DFT results

Q: What does r²SCAN give for CsErCdTe3 (space group Cmcm)?
A: The density is 5.81 g/cm³ and the energy above competing phases is -16 meV/atom.
In the lab, it shows a density of 6.016 g/cm³ (orthorhombic, calculated from X-ray cell).

Q: What does r²SCAN+U give for ZrRhMnO$_5$ (space group No. 9)?
A: The density is 6.00 g/cm³ and the energy above competing phases is 85 meV/atom.

Q: What does r²SCAN+rVV10 give for a-Sb$_{12}$Se$_{88}$?
A: The density is 4.498 g/cm³, the Young's modulus is 12.044 GPa and the mean bond length is 2.460 Å.

Q: What does r²SCAN give for Gd$_3$SbO$_3$ (space group No. 12)?
A: The density is 7.89 g/cm³, the energy above competing phases is 13 meV/atom and the cohesive energy is 6.34 eV/atom.

Q: What does r²SCAN give for SrBa$_2$TeO$_6$ (space group No. 148)?
A: The density is 6.12 g/cm³, the energy above competing phases is -45 meV/atom and the cohesive energy is 5.08 eV/atom.

Task: estimate the r²SCAN+rVV10 result for C2O3F2 (space group P212121).
Answer: density 2.14 g/cm³, energy above competing phases 172 meV/atom and cohesive energy 5.12 eV/atom

Q: What does r²SCAN give for CsGeO (space group No. 139)?
A: The density is 3.897 g/cm³, the mean distance to the nearest neighbour is 2.197 Å, the lattice constant a is 4.382 Å, the lattice constant c is 19.66 Å and the mean distance from the Cs site to its 5 nearest neighbours is 3.114 Å.

Task: estimate the r²SCAN result for Ga3In4BN8 (space group P3m1).
Answer: density 6.382 g/cm³, mean distance to the nearest neighbour 1.942 Å, lattice constant a 3.313 Å, lattice constant c 21.67 Å and mean distance from the In site to its 4 nearest neighbours 2.113 Å

Q: What does PBEsol give for Cr$_2$HfC$_2$ (space group No. 166)?
A: The density is 9.519 g/cm³, the mean distance to the nearest neighbour is 2.021 Å, the lattice constant a is 2.996 Å, the lattice constant c is 20.63 Å and the mean distance from the Cr site to its 3 nearest neighbours is 1.958 Å.

Q: What does r²SCAN+rVV10 give for a-Ge$_{13}$Se$_{73}$Te$_{14}$ (remark: a learned potential made the glass)?
A: The density is 4.435 g/cm³, the Young's modulus is 13.452 GPa, the mean coordination is 2.290, the mean bond length is 2.431 Å and the formation energy is -0.023 eV/atom.

Q: What does r²SCAN give for antifluorite lithia?
A: The density is 2.08 g/cm³, the energy above competing phases is -734 meV/atom and the cohesive energy is 3.98 eV/atom.
As measured, it has a density of 2013 kg/m³ (298 K) and a cohesive energy of 3.99 eV per atom (atomization enthalpy at 298 K, from measured heats, thermochemical cycle).

Q: What does r²SCAN+D3(BJ) give for MoNbTaS$_5$Se (space group No. 1)?
A: The density is 5.849 g/cm³, the mean distance to the nearest neighbour is 2.441 Å, the lattice constant a is 5.713 Å, the lattice constant b is 5.714 Å, the lattice constant c is 6.396 Å and the mean distance from Ta to its 6 nearest neighbours is 2.473 Å.

Task: estimate the r²SCAN result for Mn$_2$LuGe$_2$ (space group No. 139).
Answer: density 8.28 g/cm³, energy above competing phases -18 meV/atom, cohesive energy 4.21 eV/atom and states at Fermi level 0.62 per eV per atom

Task: estimate the r²SCAN result for Zn$_4$SnTe$_5$ (space group No. 156).
Answer: density 5.389 g/cm³, mean distance to the nearest neighbour 2.681 Å, lattice constant a 4.313 Å, lattice constant c 38.95 Å and mean distance from the Sn site to its 4 nearest neighbours 3.134 Å

Task: estimate the r²SCAN+D3(BJ) result for PtVS$_2$Se$_2$ (space group No. 156).
Answer: density 6.588 g/cm³, mean distance to the nearest neighbour 2.427 Å, lattice constant a 3.519 Å, lattice constant c 11.01 Å and mean distance from the V site to its 6 nearest neighbours 2.465 Å

Q: What does r²SCAN+rVV10 give for SnBiAgS$_3$ (space group No. 11)?
A: The density is 6.06 g/cm³.

Q: What does r²SCAN+rVV10 give for Sc$_2$SrSe$_4$ (space group No. 62)?
A: The density is 4.78 g/cm³, the energy above competing phases is -28 meV/atom and the cohesive energy is 5.15 eV/atom.

Q: What does r²SCAN+rVV10 give for Zn$_5$CuS$_5$I (space group No. 26)?
A: The density is 4.55 g/cm³ and the cohesive energy is 3.24 eV/atom.

Task: estimate the r²SCAN+rVV10 result for Bi$_4$Te$_5$ (space group No. 164).
Answer: density 7.74 g/cm³, energy above competing phases 2 meV/atom, cohesive energy 2.77 eV/atom and states at Fermi level 0.01 per eV per atom

Task: estimate the r²SCAN+rVV10 result for a-Si$_{0.84}$Ca$_{0.16}$O$_x$N$_y$ (N/(N+O) = 0.65) (remark: a learned potential made the glass).
Answer: density 2.891 g/cm³, Young's modulus 164.194 GPa, mean coordination of the cations 4.332, mean bond length 1.878 Å and formation energy -1.760 eV/atom

Task: estimate the r²SCAN+rVV10 result for InAlTe3 (space group Cc).
Answer: density 5.10 g/cm³, energy above competing phases 9 meV/atom and cohesive energy 3.24 eV/atom

Task: estimate the r²SCAN+rVV10 result for La5C2I9 (space group P-1).
Answer: density 5.43 g/cm³, energy above competing phases -18 meV/atom and cohesive energy 4.64 eV/atom

Q: What does r²SCAN+rVV10 give for CuNbO3F (space group P-1)?
A: The density is 5.44 g/cm³, the energy above competing phases is 40 meV/atom and the cohesive energy is 5.69 eV/atom.

Q: What does r²SCAN+rVV10 give for Ga (space group Cmce) (no spin)?
A: The density is 6.12 g/cm³, the cohesive energy is 3.03 eV/atom and the states at Fermi level is 0.154 per eV per atom.
As measured, Ga (Cmce) has a density of 5.907 g/cm³ (at STP) and a cohesive energy of 277 kJ/mol (atomisation enthalpy).

Q: What does r²SCAN give for ZnNH$_2$Cl (space group No. 107)?
A: The density is 2.37 g/cm³ and the cohesive energy is 3.15 eV/atom.

Task: estimate the r²SCAN result for Hf3MoC3N (space group Amm2).
Answer: density 12.12 g/cm³, mean distance to the nearest neighbour 2.220 Å, lattice constant a 3.192 Å, lattice constant b 6.397 Å, lattice constant c 9.141 Å and mean distance from the Mo site to its 6 nearest neighbours 2.251 Å

Q: What does r²SCAN give for silicon disulfide (SiS$_2$) (space group No. 43)?
A: The density is 1.99 g/cm³, the energy above competing phases is 15 meV/atom and the cohesive energy is 4.27 eV/atom.
Experiment gives SiS2 (Ibam) a density of 2020 kg/m³ (298 K) and a cohesive energy of 4.21 eV per atom (heats of formation).

Q: What does r²SCAN+U give for Sr16Co7Nb8SbO48 (space group C2/m)?
A: The density is 5.71 g/cm³, the energy above competing phases is 3 meV/atom and the states at Fermi level is 0.04 per eV per atom.

Task: estimate the HSE06 result for B2Al5P7 (space group R3m).
Answer: density 2.472 g/cm³, mean distance to the nearest neighbour 2.194 Å, lattice constant a 3.677 Å, lattice constant c 64.25 Å and mean distance from the B site to its 4 nearest neighbours 2.148 Å

Q: What does HSE06 give for ScRbI$_4$O$_{12}$ (space group No. 5)?
A: The density is 4.290 g/cm³, the mean distance to the nearest neighbour is 1.866 Å, the lattice constant a is 13.22 Å, the lattice constant b is 5.601 Å, the lattice constant c is 9.249 Å and the β of the conventional cell is 110.2 °.

Q: What does r²SCAN give for In$_5$CuAu$_4$ (space group No. 156)?
A: The density is 10.41 g/cm³, the mean distance to the nearest neighbour is 2.764 Å, the lattice constant a is 4.307 Å, the lattice constant c is 14.16 Å and the mean distance from the Au site to its 12 nearest neighbours is 3.344 Å.

Q: What does r²SCAN+rVV10 give for a-Ta$_2$O$_5$-GeO$_2$-SiO$_2$-Nb$_2$O$_5$ (31.2 mol% SiO$_2$, 20.1 mol% Ta$_2$O$_5$ and 9.7 mol% Nb$_2$O$_5$, balance GeO$_2$) (remark: a learned potential made the glass; the cells have voids)?
A: The density is 4.61 g/cm³.